DFT results

When AgPdZn₃ (C2/c) (pressure: 5 GPa) is calculated with PBEsol, the softest optical mode frequency at q = 0 (negative if unstable) is 52.17 cm⁻¹. When AlKSi (P6₃/mmc) is calculated with LDA, the softest optical mode frequency at q = 0 (negative if unstable) is 71.10 cm⁻¹. When HgCd₄SSe₄ (R3m) (biaxially strained by +0.8% in the (0001) plane) is calculated with PBEsol, the softest optical mode frequency at q = 0 (negative if unstable) is 20.44 cm⁻¹. We ran LDA on YMg₂ (I4/mmm) and found that its softest optical mode frequency at q = 0 (negative if unstable) is 155.6 cm⁻¹. When GaAlCaSe₄ (Ama2) is calculated with PBEsol, the softest optical mode frequency at q = 0 (negative if unstable) is 44.45 cm⁻¹, the one-third of the trace of the high-frequency dielectric tensor is 6.859 and the long-wavelength index of refraction (isotropic average) is 2.619. When ZnCd₃S₃Te (Pm) (biaxially strained by -0.5% in the (010) plane) is calculated with MACE-MPA-0+D3(BJ) (machine-learned potential), the softest optical mode frequency at q = 0 (negative if unstable) is 36.02 cm⁻¹. We ran PBEsol on Ga₃SeS (P2/m) and found that its softest optical mode frequency at q = 0 (negative if unstable) is 58.77 cm⁻¹. When Fr2MoCuI6 (Fm-3m) (at 1.5 GPa) is calculated with PBEsol (remark: not the ground state), the softest optical mode frequency at q = 0 (negative if unstable) is 15.67 cm⁻¹. When Ta2MoPt (Fm-3m) is calculated with SevenNet-l3i5 (machine-learned potential), the softest optical mode frequency at q = 0 (negative if unstable) is 46.52 cm⁻¹. We ran r²SCAN on Zn₂HgMgS₄ (P3m1) and found that its softest optical mode frequency at q = 0 (negative if unstable) is 27.24 cm⁻¹, its κl,avg (300 K) is 3.584 W/(m K), its lattice thermal conductivity perpendicular to the c axis at 300 K is 4.731 W/(m K) and its mean κ_lat of the monoisotopic crystal at T = 300 K is 3.689 W/(m K). We ran r²SCAN on InPt₂TiSr (I4̄m2) and found that its softest optical mode frequency at q = 0 (negative if unstable) is 72.44 cm⁻¹. When Os₂YGe₂ (I4/mmm) is calculated with MACE-MPA-0 (machine-learned potential), the softest optical mode frequency at q = 0 (negative if unstable) is 67.82 cm⁻¹. When NbAuLi (Cmme) (at 6 GPa) is calculated with r²SCAN, the softest optical mode frequency at q = 0 (negative if unstable) is 48.23 cm⁻¹. When Ag₃Zr₂ (P4/nmm) (biaxially strained by +2% in the (100) plane) is calculated with PET-MAD-S 1.6 (machine-learned potential), the softest optical mode frequency at q = 0 (negative if unstable) is 50.14 cm⁻¹. We ran HSE06 on BaMgPH (P63mc) and found that its softest optical mode frequency at q = 0 (negative if unstable) is 67.93 cm⁻¹. We ran PET-OMAD-S (machine-learned potential) on chalcopyrite copper indium telluride and found that its softest optical mode frequency at q = 0 (negative if unstable) is 46.08 cm⁻¹.